Calculated properties

chalcopyrite NaPN₂ in I4̄2d by r2SCAN => mass density 3.16 g cm⁻³, energy above the lowest-energy combination of other phases -205 meV atom⁻¹